Calculated properties

CdGaSbTe (R3m) by DFT (r2SCAN) => band gap's slope at 300 K (by thermal expansion) -0.06 meV/K, band gap's zero point shift (by thermal expansion) -14 meV, band gap's shift at 300 K (by thermal expansion) -21 meV